We ran HSE06 with spin–orbit coupling on electrons in tetragonal PtCs2Cl4 (P4/mmm, tetragonal) and found that its S at carrier concentration 1e+18 cm⁻³ and T = 600 K is -660 uV/K, its S at carrier concentration 1e+19 cm⁻³ and T = 600 K is -462 uV/K, its S at carrier concentration 1e+20 cm⁻³ and T = 600 K is -266 uV/K and its S at carrier concentration 1e+21 cm⁻³ and T = 600 K is -83 uV/K. We ran r²SCAN on tetragonal LiPdZr4 (P4/mmm, tetragonal) and found that its density of states N(E) averaged over approximately EF ± 0.2 eV is 0.515 states/eV per atom. When hexagonal ZnCu6Mg6 (P6/mmm, hexagonal) is calculated with r²SCAN, the hyperbolic spectral bandwidth Δ(ħω) is 0.00 eV and the absorptive part ε2 of the interband dielectric function averaged from 800 to 2500 nm is 52. We ran rVV10 on Ta substituting for Re in Nb2WReSe8 (Pmm2) (1 in 4) and found that its ΔE_sub is -3.03 eV. We ran r²SCAN on tetragonal PdNiYGe2 (I-4m2, tetragonal) and found that its average atomic basin volume of yttrium from Bader analysis is 15.7 Å³, its average atomic basin volume of nickel from Bader analysis is 14.4 Å³, its average atomic basin volume of palladium from Bader analysis is 19.0 Å³ and its average atomic basin volume of germanium from Bader analysis is 18.3 Å³. We ran r²SCAN on tetragonal Cu8CaP4 (I4/m, tetragonal) and found that its calculated energy gap is 0.00 eV. We ran HSE on orthorhombic Sr4SeTe3 (Cmmm, orthorhombic) (uniaxial [100] strain of +1.2%) (remark: doubtful) and found that its effective mass of electrons is 0.35 m_0. We ran r²SCAN on orthorhombic AgMg5Sc6 (Cmmm, orthorhombic) and found that its reflectance (λ = 450 nm) is 54 %, its reflectance (λ = 550 nm) is 57 %, its reflectance (λ = 633 nm) is 56 % and its reflectance (λ = 650 nm) is 56 %.